TaON(111̄) with a MgSe₂(100) overlayer | r2SCAN+rVV10 with HSE06 band edges | valence-band offset (MgSe₂ minus TaON): 1.48 eV | conduction-band offset (MgSe₂ minus TaON): 1.06 eV
orthorhombic Sr₂GdO₄ (Pbam, no. 55) | r2SCAN | TC: 117 K | magnetic transition temperature from mean-field theory (MFT): 137 K | paramagnetic Curie–Weiss temperature: 137 K | spin wave (SW) bandwidth WSW: 17 meV
double perovskite Cs₂AgCrBr₆ | r2SCAN+U+rVV10 | occupation n_5p per Cs atom: 6.0 | VBM-referenced center of mass of the occupied Cs 5p partial DOS: -6.62 eV | occupation n_4d per Ag atom: 9.9 | VBM-referenced center of mass of the occupied Ag 4d partial DOS: -2.31 eV | occupation n_3d per Cr atom: 4.5 | VBM-referenced center of mass of the occupied Cr 3d partial DOS: -2.16 eV
orthorhombic Ti₂Sn₃O₁₀ (Cmm2, no. 35) | HSE06 | ion-clamped dielectric constant: 4.60 | lowest zone-centre optical mode frequency: -13 cm^-1 | maximum phonon frequency ω_max at Γ (with NAC): 797 cm^-1